Computed values

According to r2SCAN+rVV10, body-centered tetragonal In(101) on zircon-type ZrSiO4(100) (remark: this method failed a lab check: work of separation) has a work of separation of 0.54 J/m².
At the r2SCAN+rVV10 level, MoSi2(001) covered by Co(0001) (remark: this method failed its lab check) shows a work of separation of 4.01 J/m², a work of adhesion (at most twice the metal's surface energy) of 4.01 J/m² and a contact angle of 55 degrees.
At the r2SCAN+rVV10 level, Fm-3m ZrO2(111) on Immm Na2PtO2(001) shows a work of separation of 0.92 J/m², a shortest distance across of 2.19 Å and an interface dipole of 2.37 eV.
At the r2SCAN+rVV10 level, fcc Pd(111) on monoclinic V2O5(001) (remark: this method failed a lab check: work of separation) shows a work of separation of 0.86 J/m².